* Ni7 V1 [P-6m2]: PBEsol length of lattice vector a 4.938 Å, c lattice constant 3.997 Å, D_calc 9.085 g/cc, average nearest-neighbour interatomic distance 2.452 Å
* Rb4SnSiS6 [Cm]: r²SCAN+rVV10 mean atomic volume 30.7 Å³/atom
* K2 Na1 O8 V1 [I-42m]: PBEsol elastic tensor component C33 44.17 GPa, elastic tensor component C44 3.41 GPa, maximum zone-centre vibrational frequency of the computational cell 952.6 cm-1, ν (Hill average) 0.402
* Cr1 Cs1 H6 Na2 [Pnnm]: r²SCAN shifted to the HSE06 gap lowest photon energy with direct absorption coefficient α_dir ≥ 1 μm⁻¹ 4.61 eV, calculated absorption onset relative to the band gap 0.59 eV, lowest photon energy with direct absorption coefficient α_dir ≥ 10 μm⁻¹ 5.18 eV, α at 589 nm (direct transitions only) 0.00 per μm, ideal PCE at 0.5 μm absorber thickness (direct transitions only) 0.0 %
* Ag1 Au5 Zn1 [P4/mmm]: r²SCAN interband ε2 averaged over 800–2500 nm 35
* K3Zr(SO4)F5·H2O [P2_1/c]: r²SCAN shifted to the HSE06 gap RI (long-wavelength limit) 1.49, high-frequency dielectric constant 2.23, RI at 589 nm 1.50, long-wavelength Δn 0.026, refractive-index anisotropy at 589 nm 0.028, Abbe's number 81
* Fd-3m PrPt2(100) on Fm-3m TiN(100): r²SCAN+rVV10 work of separation W_sep 1.71 J/m^2, minimum interfacial distance 2.16 Å, work function difference (film minus the substrate) 1.45 eV
* YRuF6 [R-3]: r²SCAN me* in the ab plane 23 m_0, electron effective mass along c 16 m_0